Calculated properties

## K4CuAgSb2 in C2/m, #12
r²SCAN+rVV10 results
hole mass (at 18° from [101]): 1.6 m_e
hole mass (along b): 2.0 m_e
hole mass (at 3° from [10−1]): 2.5 m_e

## Na3PaTi2S6 in C2/m, #12
r2SCAN meta-GGA results
hole mass (along b): 3.3 m_e
hole mass (at 7° from the normal to the bc plane): 5.9 m_e
hole mass (at 7° from c): 14 m_e